Calculated properties

Q: What does r2SCAN give for YNiRuB2 (I-4m2)?
A: The unit cell volume is 129.0 Å³, the number of formula units Z is 2 and the volume per atom is 12.90 Å³.

Q: What does PBEsol give for the gallium bismuth telluride GaBiTe$_{2}$ (No. 2)?
A: The unit cell volume is 236.1 Å³, the number of atoms in the cell is 8 and the volume per atom is 29.51 Å³.

Task: estimate the PBE result for ZrTiCu$_{2}$ intermetallic (No. 51).
Answer: unit cell volume 129.9 Å³ and number of formula units Z 2

Task: estimate the r2SCAN+D3(BJ) result for AlH2Br (C2/m).
Answer: unit cell volume 327.0 Å³ and number of formula units Z 4

Q: What does PBEsol give for Sn$_{2}$Sb$_{2}$O$_{7}$ (No. 12)?
A: The unit cell volume is 296.9 Å³ and the number of atoms in the cell is 22.

Task: estimate the r2SCAN result for Ca$_{2}$AgAu intermetallic (No. 11).
Answer: unit cell volume (8 atoms) 206.9 Å³

Task: estimate the B3LYP result for stage-1 rubidium graphite.
Answer: unit cell volume 991.4 Å³ and number of atoms in the cell 72

Task: estimate the r2SCAN+rVV10 result for SnTe3 (P4/mmm).
Answer: unit cell volume 127.2 Å³ and number of formula units Z 1

Task: estimate the LDA result for KSnBrI$_{2}$ (No. 11).
Answer: unit cell volume (Z = 2) 335.2 Å³

Task: estimate the rev-vdW-DF2 result for the indium gallium nitride InGaN$_{2}$ (No. 59).
Answer: unit cell volume 105.4 Å³ and number of formula units Z 2

Q: What does PBEsol give for NiCu$_{2}$Al$_{5}$ intermetallic (No. 25)?
A: The unit cell volume is 109.6 Å³, the number of atoms in the cell is 8 and the volume per atom is 13.71 Å³.

Task: estimate the r2SCAN+rVV10 result for the potassium magnesium oxide K$_{6}$MgO$_{4}$ (No. 186).
Answer: unit cell volume 398.6 Å³ and number of formula units Z 2

Q: What does PET-OMat-S (machine-learned potential) give for FeCuAs₂O₆ (R3)?
A: The unit cell volume (hexagonal axes) is 392.5 Å³, the number of formula units Z is 3 and the volume per atom is 13.08 Å³.

Task: estimate the r2SCAN result for the tungsten ruthenium silicide WRu$_{3}$Si$_{2}$ (No. 123).
Answer: unit cell volume (6 atoms) 78.52 Å³

Q: What does PBE+D4 give for fluorite-type AuGa$_{2}$?
A: The unit cell volume (12 atoms) is 227.0 Å³.

Q: What does r2SCAN give for the iridium manganese telluride Ir$_{2}$MnTe$_{6}$ (No. 12)?
A: The unit cell volume (Z = 2) is 453.6 Å³.

Q: What does LDA give for TiPBr (No. 187)?
A: The unit cell volume is 128.4 Å³ and the number of atoms in the cell is 6.

Task: estimate the r2SCAN+rVV10 result for hexagonal YGaO3 (P63cm).
Answer: unit cell volume (Z = 6) 367.2 Å³

Q: What does r2SCAN+rVV10 give for Li4CoN2 (Immm)?
A: The unit cell volume is 173.9 Å³ and the number of formula units Z is 2.

Task: estimate the PET-OMat-S (machine-learned potential) result for Zr$_{4}$VB$_{3}$N$_{2}$ (No. 166).
Answer: unit cell volume (hexagonal axes, 30 atoms) 378.5 Å³

Q: What does PBEsol give for Pt3Rh (Cmmm)?
A: The unit cell volume (8 atoms) is 117.2 Å³.

Q: What does PBEsol give for Cd4ZnSeTe4 (R3m)?
A: The unit cell volume (hexagonal axes) is 951.4 Å³, the number of atoms in the cell is 30 and the volume per atom is 31.71 Å³.

Q: What does r2SCAN+U give for the thallium molybdenum fluoride Tl$_{4}$MoF$_{7}$ (No. 12)?
A: The unit cell volume is 494.9 Å³ and the number of formula units Z is 2.

Task: estimate the r2SCAN+U result for NaVTeO$_{6}$ (No. 146).
Answer: unit cell volume (hexagonal axes) 304.6 Å³, number of formula units Z 3 and volume per atom 11.28 Å³

Task: estimate the BLYP result for B$_{2}$AlSb$_{3}$ (No. 156).
Answer: unit cell volume (12 atoms) 279.2 Å³

Task: estimate the PET-OMat-S (machine-learned potential) result for BNbC$_{2}$ (No. 156).
Answer: unit cell volume (8 atoms) 83.46 Å³

Q: What does r2SCAN+rVV10 give for the barium silver antimonide Ba$_{2}$AgSb (No. 38)?
A: The unit cell volume is 297.0 Å³ and the number of formula units Z is 2.

Task: estimate the PET-OMAD-S+D3(BJ) (machine-learned potential) result for ordered Mg$_{0.75}$Zn$_{0.25}$O (No. 12).
Answer: unit cell volume 147.8 Å³ and number of atoms in the cell 16

Q: What does r2SCAN+D3(BJ)-ATM give for ordered Pt$_{2}$Si$_{0.5}$Ge$_{0.5}$ (No. 65)?
A: The unit cell volume is 191.0 Å³, the number of atoms in the cell is 12 and the volume per atom is 15.91 Å³.

Task: estimate the PBEsol result for Cr$_{3}$ReFe$_{2}$Al$_{2}$ intermetallic (No. 69).
Answer: unit cell volume 378.1 Å³, number of atoms in the cell 32 and volume per atom 11.82 Å³

Task: estimate the r2SCAN result for the yttrium palladium silicide Y$_{3}$Pd$_{20}$Si$_{6}$ (No. 225).
Answer: unit cell volume (116 atoms) 1824 Å³ and volume per atom 15.72 Å³

Task: estimate the r2SCAN result for Gd$_{2}$InSn intermetallic (No. 139).
Answer: unit cell volume 214.2 Å³ and number of atoms in the cell 8